Simulation summary

Within r2SCAN+U, an upper bound, MoO3 in Cc, monoclinic is found to have an energy gain from the polar distortion of 26.7 meV atom⁻¹ and a polarization switching barrier of 44.8 meV atom⁻¹.